DFT results

Crystal; Symmetry; Method; Cell volume (Z = 2) [Å³]
Ti3Os; Immm; DFT (r2SCAN); 126.1